EAM (force field) run on monoclinic Al2PdCuTa2 (C2/m, No. 12) (remark: doubtful: it relaxed to a cell whose proportions differ from the given one's by over 8%) finished: conventional cell volume (12 atoms) = 192.9 Å³
DFT-r2SCAN run on tetragonal AlZr4 (I4/m, No. 87) finished: conventional cell volume = 216.8 Å³, number of atoms in the cell = 10
DFT-HSE06 run on Zr5Al2Si3 (R-3m) finished: conventional cell volume (hexagonal axes, 30 atoms) = 620.2 Å³
DFT-r2SCAN run on monoclinic Zn2Au2Ni (C2/m, No. 12) finished: conventional cell volume = 145.7 Å³, number of atoms in the cell = 10